Calculated properties

Within LDA, Hf1 Te2 (space group No. 164) is found to have a unit cell volume of 82.36 Å³, a number of atoms in the cell of 3 and a volume per atom of 27.45 Å³.
Within MACE-MPA-0 (machine-learned potential), Cr1 O4 W1 (space group No. 65) (remark: doubtful: it relaxed to a cell whose proportions differ from the given one's by over 8%) is found to have a unit cell volume (12 atoms) of 136.7 Å³.
Al1 Fe3 Ge1 Si1 (space group No. 123) was studied in r2SCAN, where its unit cell volume (Z = 2) equals 132.1 Å³.
Within PBEsol, O4 Sr1 Y1 (space group No. 8) is found to have a unit cell volume of 172.8 Å³ and a number of atoms in the cell of 12.
LiCu3TiS4 (space group P-43m) was studied in SCAN, where its unit cell volume equals 162.4 Å³ and its number of atoms in the cell equals 9.
orthorhombic KClO4 was studied in r2SCAN+rVV10, where its unit cell volume (Z = 4) equals 343.4 Å³ and its volume per atom equals 14.31 Å³.
hcp Li (space group No. 194) was studied in PBEsol, where its unit cell volume (2 atoms) equals 40.41 Å³.
Ba1 Cd2 (space group No. 191) was studied in MS-B86bl (remark: doubtful: it relaxed to a cell whose proportions differ from the given one's by over 8%), where its unit cell volume (3 atoms) equals 103.2 Å³.
Pt6 Sc2 Zn11 (space group No. 166) was studied in r2SCAN, where its unit cell volume (hexagonal axes) equals 912.6 Å³, its number of atoms in the cell equals 57 and its volume per atom equals 16.01 Å³.
CoCu2Al (space group Cmmm) was studied in PBE, where its unit cell volume (8 atoms) equals 98.59 Å³ and its volume per atom equals 12.32 Å³.
Within r2SCAN, Al4 Co1 Cu4 Ni1 (space group No. 8) is found to have a unit cell volume (Z = 2) of 258.9 Å³ and a volume per atom of 12.95 Å³.
BaSrSn2Se4 (space group P2/m) was studied in PET-MAD-S 1.6 (machine-learned potential), where its unit cell volume equals 246.4 Å³, its number of formula units Z equals 1 and its volume per atom equals 30.80 Å³.
Ga1 Lu8 O32 Y7 (space group No. 8) was studied in r2SCAN, where its unit cell volume (Z = 2) equals 1180 Å³.
Within Stillinger-Weber (force field), Cd2SeTe (space group P3m1) is found to have a unit cell volume (4 atoms) of 122.9 Å³.
Within HSE06+D3, Hf1 I2 Se2 (space group No. 2) is found to have a unit cell volume of 326.8 Å³ and a number of formula units Z of 2.
CdHg3S4 (space group P3m1) was studied in Stillinger-Weber (force field), where its unit cell volume (8 atoms) equals 200.5 Å³.